Simulation summary

| crystal | space group | functional | G-modulus [GPa] | elastic modulus [GPa] | Poisson's ratio | ρ [g/cm3] | bulk modulus (K) [GPa] | universal anisotropy index A^U |
|---|---|---|---|---|---|---|---|---|
| GaPd$_3$Ca$_2$ | No. 166 | r2SCAN | 37.0 | 98.2 | 0.33 | 6.93 | 95.2 | 0.92 |